DFT results

Task: estimate the r2SCAN meta-GGA result for SnGaIrCa (space group Amm2, no. 38).
Answer: electronic density of states at the Fermi level N(EF) 0.38 per eV per atom